Computed values

crystal & space group & functional & result \\
\hline
Sn3GeO8 & No. 47 & PET-OMAD-S (machine-learned potential) & cell volume 138.2 Å³; number of formula units Z 1; volume per atom 11.52 Å³ \\
TaTiV3W & R3m & GGA-PBEsol & cell volume (hexagonal axes, 18 atoms) 270.8 Å³ \\
WSiSe4 & Pca21 & r2SCAN+rVV10 & cell volume 639.8 Å³; number of formula units Z 4 \\
NdScGe & I4/mmm & GGA-PBEsol & cell volume 285.1 Å³; number of atoms in the cell 12; volume per atom 23.76 Å³ \\